DFT results

monolayer PtSe2/Pd(100) by r2SCAN+rVV10 -> unrelaxed work of separation W_sep 1.83 J/m², sheet-to-surface distance 2.15 Å, work function Φ of the contact 5.17 eV, sheet-induced vacuum level shift -0.0766 eV
monolayer GeSe/RuAl(110) by r2SCAN+rVV10 (remark: the sheet didn't stay whole) -> unrelaxed work of separation W_sep 3.77 J/m², work function Φ of the contact 4.83 eV, sheet-induced vacuum level shift -0.531 eV
monolayer BiOI/Td-WTe2 by r2SCAN+rVV10 -> unrelaxed work of separation W_sep 0.222 J/m², sheet-to-surface distance 3.63 Å, work function Φ of the contact 4.74 eV, sheet-induced vacuum level shift -0.0102 eV
monolayer TiS3/Mo(111) by r2SCAN+rVV10 (remark: the sheet didn't stay whole) -> unrelaxed work of separation W_sep 5.359 J/m², sheet-to-surface distance 1.567 Å, work function Φ of the contact 4.089 eV, sheet-induced vacuum level shift 0.758 eV
monolayer ZrSe2/PdTe2 by r2SCAN+rVV10 -> unrelaxed work of separation W_sep 0.276 J/m², sheet-to-surface distance 3.33 Å, work function Φ of the contact 4.79 eV, sheet-induced vacuum level shift 0.416 eV
monolayer PdSe2/NiTe2 by r2SCAN+rVV10 -> unrelaxed work of separation W_sep 0.332 J/m², sheet-to-surface distance 3.085 Å, work function Φ of the contact 4.659 eV, sheet-induced vacuum level shift 0.062 eV
monolayer Sb2Te3 on Pb(111) by r2SCAN+rVV10 -> unrelaxed work of separation W_sep 0.434 J/m², sheet-to-surface distance 3.22 Å, work function Φ of the contact 3.88 eV, sheet-induced vacuum level shift 0.354 eV
monolayer SnSe/Y(0001) by r2SCAN+rVV10 (remark: the sheet didn't stay whole) -> unrelaxed work of separation W_sep 3.70 J/m², work function Φ of the contact 3.29 eV, sheet-induced vacuum level shift 1.18 eV
monolayer MoTe2 on Mo(110) by r2SCAN+rVV10 -> unrelaxed work of separation W_sep 1.590 J/m², sheet-to-surface distance 2.616 Å, work function Φ of the contact 4.770 eV, sheet-induced vacuum level shift -0.525 eV
monolayer MoSSe (Se side down)/In(001) by r2SCAN+rVV10 -> unrelaxed work of separation W_sep 0.400 J/m², sheet-to-surface distance 3.27 Å, work function Φ of the contact 4.07 eV, sheet-induced vacuum level shift 0.972 eV
monolayer GaSe/PdTe2 by r2SCAN+rVV10 -> unrelaxed work of separation W_sep 0.233 J/m², sheet-to-surface distance 3.572 Å, work function Φ of the contact 4.790 eV, sheet-induced vacuum level shift -0.164 eV
monolayer MoSSe (Se side down)/Os(10-10) by r2SCAN+rVV10 -> unrelaxed work of separation W_sep 1.63 J/m², sheet-to-surface distance 2.39 Å, work function Φ of the contact 5.13 eV, sheet-induced vacuum level shift 0.134 eV
monolayer GaTe/graphite by r2SCAN+rVV10 -> unrelaxed work of separation W_sep 0.267 J/m², sheet-to-surface distance 3.65 Å, work function Φ of the contact 4.31 eV, sheet-induced vacuum level shift 0.254 eV
monolayer MoS2/Ni(111) by r2SCAN+rVV10 -> unrelaxed work of separation W_sep 1.43 J/m², sheet-to-surface distance 2.08 Å, work function Φ of the contact 5.03 eV, sheet-induced vacuum level shift -0.0819 eV
monolayer MoSe2/Ca2N by r2SCAN+rVV10 -> unrelaxed work of separation W_sep 1.50 J/m², sheet-to-surface distance 2.66 Å, work function Φ of the contact 3.58 eV, sheet-induced vacuum level shift 0.849 eV
monolayer SnS2 on ZrSiSe by r2SCAN+rVV10 -> unrelaxed work of separation W_sep 0.249 J/m², sheet-to-surface distance 3.345 Å, work function Φ of the contact 4.905 eV, sheet-induced vacuum level shift 0.330 eV